First-principles data

MACE-MPA-0 (machine-learned potential) gives akimotoite (magnesium metasilicate) (No. 148) a unit cell volume (hexagonal axes, 30 atoms) of 271.3 Å³. SevenNet-0 (machine-learned potential) gives Sr2Cu3O5 (No. 65) a unit cell volume (Z = 2) of 271.2 Å³. AM05 predicts that InGaSSe2 (No. 9) has a unit cell volume (Z = 4) of 529.7 Å³. hybrid DFT (HSE06) gives ScZn2 (P6/mmm) a unit cell volume (Z = 1) of 52.88 Å³. hybrid DFT (HSE06) predicts that BaCdOS (P63mc) has a unit cell volume of 191.2 Å³ and a number of atoms in the cell of 8. DFT-PBE gives Nb5Cr4Ni4Ge (No. 140) a unit cell volume of 785.1 Å³ and a number of atoms in the cell of 56. DFT-PBE gives La2CdSi (Amm2) a unit cell volume (8 atoms) of 231.1 Å³. DFT (r2SCAN) gives In3GaN4 (No. 221) a unit cell volume of 95.95 Å³, a number of formula units Z of 1 and a volume per atom of 11.99 Å³. DFT (r2SCAN) gives Ta3NbW2Cu2 (No. 25) a unit cell volume of 127.5 Å³ and a number of atoms in the cell of 8. DFT-PBEsol gives CsTi3Bi5 (No. 191) a unit cell volume (Z = 1) of 268.8 Å³. DFT-PBEsol gives InAlN2 (Pm) a unit cell volume (12 atoms) of 125.7 Å³ and a volume per atom of 10.47 Å³. DFT (r2SCAN) predicts that La2N (No. 166) has a unit cell volume (hexagonal axes, Z = 3) of 239.5 Å³. DFT-PBEsol predicts that CeCu3B2 (No. 191) has a unit cell volume of 71.38 Å³ and a number of formula units Z of 1. DFT (r2SCAN) gives La4MgTi3O12 (No. 2) a unit cell volume (Z = 1) of 246.4 Å³ and a volume per atom of 12.32 Å³. r²SCAN+rVV10 gives LaCO (No. 12) a unit cell volume of 205.1 Å³ and a number of atoms in the cell of 12. PET-OMat-S (machine-learned potential) gives Al2B2PN3 (No. 42) a unit cell volume of 318.0 Å³, a number of formula units Z of 4 and a volume per atom of 9.939 Å³.